Computed values

Calculations on the (11-20) facet of RuCo$_3$Cu (space group #160) (5.1 Å film) with r²SCAN yield a net magnetic moment of 1.13 μB per atom.